Task: estimate the r2SCAN+U+rVV10 result for RbNpVCl6 (P-31c).
Answer: energy above hull 82 meV/atom, density 3.44 g/cm³ and formation energy with spin-orbit coupling -2.051 eV/atom

Q: What does r2SCAN+rVV10 give for PbS2 (Pa-3)?
A: The energy above hull is 73 meV/atom, the cohesive energy is 3.46 eV/atom, the density is 5.52 g/cm³ and the formation energy with spin-orbit coupling is -0.298 eV/atom.

Q: What does r2SCAN give for YAuGeS$_3$ (Cmcm)?
A: The energy above hull is 128 meV/atom, the cohesive energy is 4.41 eV/atom, the density is 5.51 g/cm³ and the formation energy with spin-orbit coupling is -1.023 eV/atom.

Q: What does r2SCAN+rVV10 give for C$_{12}$H$_8$Ag$_2$FeN$_8$ (C2/c)?
A: The energy above hull is 286 meV/atom, the cohesive energy is 5.06 eV/atom and the density is 2.56 g/cm³.

Q: What does r2SCAN give for Tl$_2$Mo$_7$O$_{22}$ (C2/c)?
A: The energy above hull is 12 meV/atom, the cohesive energy is 5.41 eV/atom, the density is 5.11 g/cm³ and the formation energy with spin-orbit coupling is -1.975 eV/atom.

Task: estimate the r2SCAN+U result for BaNi$_2$F$_6$ (P$\bar{3}$1m).
Answer: energy above hull 28 meV/atom and density 4.48 g/cm³

Q: What does r2SCAN+rVV10 give for YHgTe$_2$ (P$\bar{1}$)?
A: The energy above hull is 37 meV/atom, the cohesive energy is 3.58 eV/atom, the density is 6.73 g/cm³ and the formation energy with spin-orbit coupling is -1.051 eV/atom.

Q: What does r2SCAN+rVV10 give for Cs$_2$LiPS$_4$ (Fddd)?
A: The energy above hull is 29 meV/atom, the cohesive energy is 3.57 eV/atom and the density is 3.07 g/cm³.

Task: estimate the r2SCAN+U result for Na$_3$NiIn$_2$O$_6$ (C2/m).
Answer: energy above hull 41 meV/atom and density 5.43 g/cm³

Q: What does r2SCAN+rVV10 give for C2H3InO5 (I-42d)?
A: The energy above hull is 96 meV/atom, the cohesive energy is 4.75 eV/atom and the density is 3.17 g/cm³.

Q: What does r2SCAN+rVV10 give for HgNp$_2$Cl$_6$ (C2/m)?
A: The energy above hull is 210 meV/atom, the cohesive energy is 4.09 eV/atom, the density is 5.03 g/cm³ and the formation energy with spin-orbit coupling is -1.940 eV/atom.

Q: What does r2SCAN give for AgAsSeO$_6$ (P312)?
A: The energy above hull is 42 meV/atom, the cohesive energy is 3.58 eV/atom and the density is 5.50 g/cm³.

Task: estimate the r2SCAN+U result for Na$_2$CuFeF$_7$ (Cc).
Answer: energy above hull 9 meV/atom and density 3.60 g/cm³

Q: What does r2SCAN+rVV10 give for SrGe$_2$F$_6$ (C2/m)?
A: The energy above hull is 96 meV/atom, the cohesive energy is 4.62 eV/atom and the density is 4.00 g/cm³.

Task: estimate the r2SCAN result for AcAg$_2$O$_4$ (C2/c).
Answer: energy above hull 0.0 meV/atom, cohesive energy 4.43 eV/atom, density 8.27 g/cm³ and formation energy with spin-orbit coupling -1.487 eV/atom

Task: estimate the r2SCAN result for Rb$_2$KScH$_6$ (Fm$\bar{3}$m).
Answer: energy above hull 22 meV/atom, cohesive energy 2.42 eV/atom and density 2.28 g/cm³

Task: estimate the r2SCAN result for MgZnNI (Pnma).
Answer: energy above hull 2 meV/atom, cohesive energy 3.01 eV/atom, density 4.60 g/cm³ and formation energy with spin-orbit coupling -0.692 eV/atom

Q: What does r2SCAN+U+rVV10 give for K2NaVBr6 (Fm-3m)?
A: The energy above hull is 36 meV/atom and the density is 3.47 g/cm³.

Task: estimate the r2SCAN+rVV10 result for C$_{20}$H$_{10}$Cl$_2$N$_2$O$_2$ (P$\bar{1}$).
Answer: energy above hull 247 meV/atom, cohesive energy 5.56 eV/atom and density 1.75 g/cm³

Q: What does r2SCAN+U give for TlMnF$_4$·H$_2$O (C2/c)?
A: The energy above hull is 0.0 meV/atom, the density is 5.16 g/cm³ and the formation energy with spin-orbit coupling is -2.058 eV/atom.

Q: What does r2SCAN+U give for AgFe(SO$_4$)$_2$ (C2/m)?
A: The energy above hull is 1 meV/atom and the density is 3.86 g/cm³.

Task: estimate the r2SCAN result for CeY$_2$UO$_8$ (Pmmm).
Answer: energy above hull 8 meV/atom, cohesive energy 7.09 eV/atom, density 7.44 g/cm³ and formation energy with spin-orbit coupling -3.748 eV/atom

Q: What does r2SCAN+rVV10 give for C3H5N5O2 (C2/c)?
A: The energy above hull is 235 meV/atom, the cohesive energy is 4.57 eV/atom and the density is 1.73 g/cm³.

Task: estimate the r2SCAN+rVV10 result for BiAsS$_3$ (Pnma).
Answer: energy above hull 45 meV/atom, cohesive energy 3.24 eV/atom, density 5.09 g/cm³ and formation energy with spin-orbit coupling -0.202 eV/atom

Q: What does r2SCAN+rVV10 give for Rb4Mg3Br10 (I4/mmm)?
A: The energy above hull is 14 meV/atom, the cohesive energy is 3.24 eV/atom and the density is 3.81 g/cm³.

Task: estimate the r2SCAN result for NaAuP2 (C2/c).
Answer: energy above hull 0.0 meV/atom, cohesive energy 3.22 eV/atom, density 5.77 g/cm³ and formation energy with spin-orbit coupling -0.397 eV/atom

Task: estimate the r2SCAN result for Y2Si2O7 (P21/m).
Answer: energy above hull 6 meV/atom, cohesive energy 6.91 eV/atom and density 4.06 g/cm³
In the lab, Y2Si2O7 (phase not stated) shows a density of 4.06 g/cm³.

Q: What does r2SCAN+U+rVV10 give for TlMnIBr$_2$ (P2$_1$/m)?
A: The energy above hull is 70 meV/atom, the density is 5.41 g/cm³ and the formation energy with spin-orbit coupling is -0.935 eV/atom.

Task: estimate the r2SCAN+rVV10 result for Cs$_2$CeU$_2$Se$_6$ (C2/m).
Answer: energy above hull 5 meV/atom, cohesive energy 4.86 eV/atom, density 5.59 g/cm³ and formation energy with spin-orbit coupling -1.751 eV/atom